DFT results

When half-Heusler LiGaSi is calculated with DFT-r2SCAN, the unit cell volume (Z = 4) is 201.0 Å³.